DFT results

1. Ba2TiSi2O8 in P4bm: G₀W₀@r2SCAN calculated minimum direct gap minus fundamental gap from G0W0, excluding exciton binding 0.07 eV
2. antifluorite Na$_{2}$Se: G₀W₀@r2SCAN calculated minimum direct gap minus fundamental gap from G0W0, excluding exciton binding 0.00 eV
3. KZnP in P6$_{3}$/mmc: G₀W₀@r2SCAN calculated minimum direct gap minus fundamental gap from G0W0, excluding exciton binding 0.00 eV
4. LiCuO$_{2}$ in P2$_{1}$/c: G₀W₀@r2SCAN calculated minimum direct gap minus fundamental gap from G0W0, excluding exciton binding 0.07 eV
5. Ba$_{2}$LuVO$_{6}$ in Fm-3m: G₀W₀@r2SCAN calculated minimum direct gap minus fundamental gap from G0W0, excluding exciton binding 0.06 eV
6. Ba$_{3}$(BO$_{3}$)P in R3m: G₀W₀@r2SCAN calculated minimum direct gap minus fundamental gap from G0W0, excluding exciton binding 0.18 eV
7. Cs2Se2 in Pbam: G₀W₀@r2SCAN calculated minimum direct gap minus fundamental gap from G0W0, excluding exciton binding 0.07 eV
8. ordered NaTa$_{0.5}$Nb$_{0.5}$O$_{3}$ in R3: G₀W₀@r2SCAN calculated minimum direct gap minus fundamental gap from G0W0, excluding exciton binding 0.00 eV
9. K$_{2}$(ClO$_{2}$)(ClO$_{4}$) in P2$_{1}$/m: G₀W₀@r2SCAN calculated minimum direct gap minus fundamental gap from G0W0, excluding exciton binding 0.00 eV
10. Ba$_{2}$AgF$_{7}$ in P-1: G₀W₀@r2SCAN calculated minimum direct gap minus fundamental gap from G0W0, excluding exciton binding 0.02 eV
11. BaB$_{2}$S$_{2}$O$_{10}$ in P3$_{2}$21: G₀W₀@r2SCAN calculated minimum direct gap minus fundamental gap from G0W0, excluding exciton binding 0.00 eV
12. RbScS2 in R-3m: G₀W₀@r2SCAN calculated minimum direct gap minus fundamental gap from G0W0, excluding exciton binding 0.92 eV
13. melilite-type Ca$_{2}$BeSi$_{2}$O$_{7}$: G₀W₀@r2SCAN calculated minimum direct gap minus fundamental gap from G0W0, excluding exciton binding 0.29 eV